{"formula": "CsCdP3O6", "sg": "R3", "xc": "LDA", "cell volume V (hexagonal axes) [Å³]": 524.6, "number of atoms in the cell": 33}